Formula, Space group, Functional, Result
W3TaTi22Sc7N33, P1, r²SCAN, cell volume 667.3 Å³; number of atoms in the cell 66; volume per atom 10.11 Å³
Sn4Mg2Se5Te, P3m1, MACE-MPA-0 (machine-learned potential), cell volume 319.4 Å³; number of formula units Z 1
Hg7ZnMg2S6Se4, C2, GGA-PBEsol, cell volume 1022 Å³; number of formula units Z 2
intermetallic PtNi8, I4/mmm, r²SCAN, cell volume 200.6 Å³; number of atoms in the cell 18
hexagonal NiSrO3, P63/mmc, vdW-DF, cell volume (10 atoms) 128.0 Å³
intermetallic Ca3ScPt4, P4/mmm, SevenNet-0 (machine-learned potential), cell volume (8 atoms) 165.2 Å³
Ti2Hf5NaSi7Te7, C2/m, r²SCAN, cell volume 2120 Å³; number of formula units Z 4; volume per atom 24.09 Å³
CaC2-type SrC2, -, r²SCAN, cell volume (Z = 2) 114.5 Å³